DFT results

| Formula | Space group | Case | Functional | δ(Ir) relative to metallic Ir [mm/s] |
|---|---|---|---|---|
| Hf4IrGa3 | Pmm2 | 193Ir Mössbauer spectrum | r2SCAN | 2.23 |
| CmRhIr | No. 74 | 193Ir Mössbauer spectroscopy | r2SCAN | 1.29 |